| formula | symmetry | method | result |
|---|---|---|---|
| CrRhPt | I4mm | r²SCAN | average QTAIM charge of Cr 0.97 e; average QTAIM charge of Rh -0.37 e; average QTAIM charge of Pt -0.60 e |
| Zr3Cu4Sn4 | Immm | r²SCAN | average QTAIM charge of Zr 1.39 e; average QTAIM charge of Cu -0.38 e; average QTAIM charge of Sn -0.67 e |
| Cs2Tl3F5 | C2/m | r²SCAN | average QTAIM charge of Cs 0.89 e; average QTAIM charge of Tl 0.81 e; average QTAIM charge of F -0.84 e |
| MgAu5Ge | P4/mmm | r²SCAN | average QTAIM charge of Mg 1.65 e; average QTAIM charge of Au -0.44 e; average QTAIM charge of Ge 0.54 e |
| BaTaP | P4/nmm | r²SCAN+rVV10 | average QTAIM charge of Ba 0.91 e; average QTAIM charge of Ta 0.78 e; average QTAIM charge of P -1.69 e |
| La2Ni2Ga | Immm | r²SCAN | average QTAIM charge of La 1.18 e; average QTAIM charge of Ni -0.83 e; average QTAIM charge of Ga -0.70 e |
| NaC2O2 | P21/c | r²SCAN | average QTAIM charge of Na 0.90 e; average QTAIM charge of C 0.86 e; average QTAIM charge of O -1.31 e |
| Sc5MgZr4 | P4/mmm | r²SCAN | average QTAIM charge of Sc 1.02 e; average QTAIM charge of Mg -0.54 e; average QTAIM charge of Zr -1.14 e |